[r²SCAN] Bi1 Co2 K3 O6 (C2/m) (remark: not the ground state): cell volume V = 325.3 Å³, number of formula units Z = 2, volume per atom = 13.56 Å³
[r²SCAN] V3SbH4 (P4/mmm): cell volume V (8 atoms) = 79.28 Å³, volume per atom = 9.910 Å³
[r²SCAN] CoCu6 (R-3m): cell volume V (hexagonal axes) = 238.9 Å³, number of formula units Z = 3
[r²SCAN] delafossite AgAlO2 (R-3m): cell volume V (hexagonal axes, 12 atoms) = 132.1 Å³, volume per atom = 11.01 Å³
[MACE-MPA-0 (machine-learned potential)] C1 Ge3 (P-4m2) (remark: doubtful: it relaxed to a cell whose proportions differ from the given one's by over 8%): cell volume V (Z = 1) = 66.78 Å³, volume per atom = 16.69 Å³
[r2SCAN+U] Li1 O5 V4 (P-1): cell volume V = 94.80 Å³, number of atoms in the cell = 10
[PBEsol] Hf5 N3 Tl2 (R-3m): cell volume V (hexagonal axes, Z = 3) = 463.8 Å³
[PET-OMAD-S (machine-learned potential)] C4 Sn1 Zr3 (P-43m): cell volume V = 128.8 Å³, number of atoms in the cell = 8
[LDA] Al1 Ti1 (P-3m1): cell volume V (4 atoms) = 64.10 Å³
[HSE06] La2 O7 Si2 (P2_1/c): cell volume V (Z = 4) = 576.8 Å³
[PBEsol] Ag1 Au1 Br2 (R3m): cell volume V (hexagonal axes) = 345.5 Å³, number of formula units Z = 3, volume per atom = 28.80 Å³
[r²SCAN] Al2 O15 Re2 V2 (R-3): cell volume V (hexagonal axes) = 980.3 Å³, number of formula units Z = 3